BaMg3(P2O7)2 in P21/c by r²SCAN => cell volume V (Z = 2) 524.9 Å³